GGA-PBEsol run on Au2BiCl6Tl [R-3] finished: volume of the conventional unit cell (hexagonal axes, 30 atoms) = 915.9 Å³
r²SCAN+D3(BJ) run on Sn2Te8TiZr [C2/m] finished: volume of the conventional unit cell = 754.0 Å³, number of formula units Z = 2, volume per atom = 31.42 Å³
PET-OMAD-S (machine-learned potential) run on Al3Ga2Sb5 [C2] finished: volume of the conventional unit cell = 577.8 Å³, number of formula units Z = 2
r²SCAN+rVV10 run on Cs2Te [Fm-3m] finished: volume of the conventional unit cell = 695.8 Å³, number of atoms in the cell = 12
r²SCAN+rVV10 run on Cl4ISc [C2/c] finished: volume of the conventional unit cell = 721.2 Å³, number of atoms in the cell = 24, volume per atom = 30.05 Å³
r²SCAN+rVV10 run on Ba2SnTe5Zn [Cmc21] finished: volume of the conventional unit cell (Z = 4) = 1251 Å³
PET-OMAD-S (machine-learned potential) run on Ga2STe2 [Cc] finished: volume of the conventional unit cell = 567.0 Å³, number of formula units Z = 4, volume per atom = 28.35 Å³
r²SCAN+rVV10 run on BiK4S8Sm3 [R-3m] finished: volume of the conventional unit cell (hexagonal axes) = 1280 Å³, number of formula units Z = 3
GFN1-xTB (tight binding) run on rock-salt NV [Fm-3m] finished: volume of the conventional unit cell (8 atoms) = 66.65 Å³, volume per atom = 8.331 Å³
GGA-PBE run on rock-salt CTa [Fm-3m] finished: volume of the conventional unit cell (8 atoms) = 89.76 Å³
PET-OMat-S (machine-learned potential) run on InMn2O6Sc [P-3m1] finished: volume of the conventional unit cell (Z = 1) = 118.7 Å³
GGA-PBEsol run on CdHgSeTe [P3m1] finished: volume of the conventional unit cell = 126.2 Å³, number of formula units Z = 1